Calculated properties

| Formula | Symmetry | System | Functional | Remark | Result |
|---|---|---|---|---|---|
| InCd2AgS4 | I-42m | nitrogen dopant on a sulfur site (N_S) | r2SCAN+rVV10 with HSE06 band edges | - | transition level above valence band (0/-1) 0.69 eV; transition level below conduction band (0/-1) 1.07 eV |
| B-ditantalum pentoxide | C2/c | iridium dopant on a tantalum site (Ir_Ta) | DFT-HSE06 | - | transition level above valence band (+3/+2) 0.34 eV; transition level below conduction band (+3/+2) 4.36 eV; transition level above valence band (+2/+1) 0.62 eV; transition level below conduction band (+2/+1) 4.09 eV; transition level above valence band (+1/0) 1.52 eV; transition level below conduction band (+1/0) 3.18 eV |
| Cd2SnGeP4 | I-4 | V on Sn's site | r2SCAN with HSE06 band edges | - | transition level above valence band (+1/0) 0.10 eV; transition level below conduction band (+1/0) 1.30 eV; transition level above valence band (0/-1) 0.72 eV; transition level below conduction band (0/-1) 0.68 eV |
| amorphous Al0.5N0.5 | - | arsenic dopant on an aluminum site (As_Al), site-averaged | DFT-r2SCAN | the same calculation in HSE06 failed its lab check in oxides; a learned potential made the glass | transition level above valence band (+2/+1) 0.94 eV; transition level above valence band (+1/0) 0.76 eV; transition level above valence band (0/-1) 2.68 eV; transition level above valence band (+2/0) 0.85 eV |
| monoclinic PdSeO4 | C2/c | substitutional neodymium impurity at the palladium site | DD-RSH-CAM | 4f levels left out | transition level above valence band (+1/-1) 3.59 eV; transition level below conduction band (+1/-1) 1.99 eV |
| titanite-type CaGe2O5 | C2/c | Ge vacancy, site 4e at 0 0.69 0.25 | DFT-HSE06 | further charges may be stable | transition level above valence band (+2/+1) 1.75 eV; transition level below conduction band (+2/+1) 2.88 eV; transition level above valence band (+1/0) 1.95 eV; transition level below conduction band (+1/0) 2.67 eV |
| β-trisilicon tetranitride | - | carbon–vacancy defect pair (C_Si–V_N) | DFT-r2SCAN | C_Si–v_N can rearrange into a lower defect | transition level above valence band (+3/+1) 0.14 eV; transition level above valence band (+1/0) 2.44 eV; transition level above valence band (0/-1) 3.03 eV; transition level above valence band (-1/-2) 3.17 eV |
| orthorhombic TiLa2O5 | - | hydrogen at an interstitial site (H_i) | DFT-HSE06 | - | transition level above valence band (+1/-1) 3.43 eV; transition level below conduction band (+1/-1) 1.69 eV |
| Mg2SnS4 | Pnma | Mg on Sn's site | DFT-HSE06 | - | transition level above valence band (+2/0) 1.13 eV; transition level below conduction band (+2/0) 2.11 eV; transition level above valence band (0/-2) 1.28 eV; transition level below conduction band (0/-2) 1.97 eV |
| Nb3TeI7 | P3m1 | O on I's site, site 3d at 0.83 0.17 0.74 | DFT-HSE06 | - | transition level above valence band (+1/0) 0.37 eV; transition level below conduction band (+1/0) 0.80 eV; transition level above valence band (0/-1) 1.01 eV; transition level below conduction band (0/-1) 0.16 eV |
| beta-dibarium titanate | - | titanium self-interstitial (Ti_i) | r2SCAN with HSE06 band edges | - | transition level above valence band (-2/-3) 5.66 eV; transition level below conduction band (-2/-3) 0.08 eV |
| Ac3Si2S8I | C2/c | N on S's site, site 8f at 0.15 0.1 0.85 | DD-RSH-CAM | further charges may be stable | transition level above valence band (0/-1) 1.22 eV; transition level below conduction band (0/-1) 3.40 eV |
| m-hafnium(IV) oxide | - | silicon–hydrogen defect pair (Si_Hf–H_i) | PBE0 | - | transition level above valence band (+1/-1) 3.85 eV |
| BeZn3Te4 | I-42m | lithium dopant on a zinc site (Li_Zn), site 2a: 0 0 0 | r2SCAN+rVV10 with HSE06 band edges | - | transition level above valence band (0/-1) 0.07 eV; transition level below conduction band (0/-1) 2.72 eV |
| SrZr4As6O24 | R-3 | oxygen vacancy (V_O), Wyckoff site 18f, x = 0.01, y = 0.18, z = 0.09 | r2SCAN with HSE06 band edges | further charges may be stable | transition level above valence band (+2/0) 2.59 eV; transition level below conduction band (+2/0) 3.81 eV |
| Sc2CaS4 | Pnma | scandium vacancy (V_Sc), multiplicity 4, Wyckoff letter c, fractional position 0.06, 0.25, 0.39 | DFT-HSE06 | further charges may be stable | transition level above valence band (+1/-1) 0.69 eV; transition level below conduction band (+1/-1) 1.57 eV; transition level above valence band (-1/-3) 1.09 eV; transition level below conduction band (-1/-3) 1.18 eV |
| rhombohedral barium metatitanate | - | tantalum dopant on a titanium site (Ta_Ti) | DFT-HSE06 | further charges may be stable | transition level above valence band (+1/0) 3.37 eV; transition level below conduction band (+1/0) 0.83 eV |
| ZnCdTe2 | R3m | tellurium-on-cadmium antisite (Te_Cd) | DFT-HSE06 | further charges may be stable | transition level above valence band (+2/+1) 0.19 eV; transition level below conduction band (+2/+1) 1.50 eV; transition level above valence band (+1/0) 0.50 eV; transition level below conduction band (+1/0) 1.19 eV; transition level above valence band (0/-2) 1.27 eV; transition level below conduction band (0/-2) 0.42 eV |
| CdSc2Se4 | Fd-3m | F on Se's site | r2SCAN+rVV10 with HSE06 band edges | - | transition level above valence band (+1/0) 1.34 eV; transition level below conduction band (+1/0) 0.01 eV |
| C16H12K2O6 | P21/c | C vacancy, site 4e at 0.47 0.07 0.02 | DD-RSH-CAM | - | transition level above valence band (0/-2) 6.35 eV; transition level below conduction band (0/-2) 0.25 eV |
| barium zirconium oxide (BaZrO3) | I4/mcm | chlorine dopant on an oxygen site (Cl_O), site 4a: 0 0 0.25 | DFT-HSE06 | further charges may be stable | transition level above valence band (+1/0) 4.70 eV; transition level below conduction band (+1/0) 0.00 eV |
| Rb2GeS3 | C2/m | aluminum dopant on a germanium site (Al_Ge) | DFT-HSE06 | further charges may be stable | transition level above valence band (+1/-1) 1.00 eV; transition level below conduction band (+1/-1) 2.39 eV |
| Pt3Mg2O8 | C2/m | platinum-on-magnesium antisite (Pt_Mg) | DFT-HSE06 | - | transition level above valence band (+1/0) 1.20 eV; transition level below conduction band (+1/0) 1.84 eV; transition level above valence band (0/-2) 2.46 eV; transition level below conduction band (0/-2) 0.59 eV; transition level above valence band (-2/-3) 2.74 eV; transition level below conduction band (-2/-3) 0.30 eV |
| BaYCuTe3 | Cmcm | Y on Ba's site | DFT-HSE06 | - | transition level above valence band (+1/0) 1.13 eV; transition level below conduction band (+1/0) 0.03 eV |